- Li2CeN2 (P-3m1): r2SCAN+rVV10 total magnetic moment 0.00 μB per formula unit